Task: estimate the r²SCAN+U result for Rb2Ni2TeO6 in C2/m (at 300 K).
Answer: median free path (heat carriers) 10 nm, median speed (heat carriers) 2.7 km/s and median lifetime (heat carriers) 3.1 ps

Task: estimate the r²SCAN+U result for orthorhombic Cs4Ni3F10 in Cmce, orthorhombic (at 300 K).
Answer: median free path (heat carriers) 13 nm, median speed (heat carriers) 1.7 km/s and median lifetime (heat carriers) 6.8 ps

Task: estimate the r²SCAN+U result for tetragonal CrSnSbO6 in P4_2nm, tetragonal (at 600 K).
Answer: median free path (heat carriers) 52 nm, median speed (heat carriers) 3.9 km/s and median lifetime (heat carriers) 11 ps

Q: What does r²SCAN+rVV10 give for monoclinic K2PaSe3 in C2/m, monoclinic (at 300 K)?
A: The median free path (heat carriers) is 24 nm, the median speed (heat carriers) is 1.7 km/s and the median lifetime (heat carriers) is 13 ps.

Q: What does r²SCAN give for monoclinic CuInAl4Se8 in C2, monoclinic (at 600 K)?
A: The median free path (heat carriers) is 58 nm, the median speed (heat carriers) is 2.3 km/s and the median lifetime (heat carriers) is 22 ps.

Q: What does r²SCAN give for hexagonal MgB2 (at 600 K)?
A: The median free path (heat carriers) is 8.0 nm, the median speed (heat carriers) is 6.9 km/s and the median lifetime (heat carriers) is 1.4 ps.

Task: estimate the r²SCAN result for monoclinic KGdP4O12 in C2/c, monoclinic (at 300 K).
Answer: median free path (heat carriers) 5.5 nm, median speed (heat carriers) 2.3 km/s and median lifetime (heat carriers) 2.4 ps

Task: estimate the r²SCAN+U result for tetragonal Sr2FeO3Cl in P4/nmm, tetragonal (at 300 K).
Answer: median free path (heat carriers) 18 nm, median speed (heat carriers) 2.7 km/s and median lifetime (heat carriers) 6.7 ps

Q: What does r²SCAN+rVV10 give for tetragonal CuInSe2 in P-4m2, tetragonal (at 300 K)?
A: The median free path (heat carriers) is 170 nm, the median speed (heat carriers) is 2.1 km/s and the median lifetime (heat carriers) is 91 ps.

Q: What does r²SCAN give for Y2VO4(PO4) in I-4m2 (at 300 K)?
A: The median free path (heat carriers) is 31 nm, the median speed (heat carriers) is 3.6 km/s and the median lifetime (heat carriers) is 8.0 ps.

Q: What does r²SCAN+U give for tetragonal Mg14CoVO16 in P4/mmm, tetragonal (at 600 K)?
A: The median free path (heat carriers) is 70 nm, the median speed (heat carriers) is 5.9 km/s and the median lifetime (heat carriers) is 13 ps.

Q: What does r²SCAN+rVV10 give for orthorhombic SrTeS3 in Pna2_1, orthorhombic (at 300 K)?
A: The median free path (heat carriers) is 7.1 nm, the median speed (heat carriers) is 1.6 km/s and the median lifetime (heat carriers) is 3.4 ps.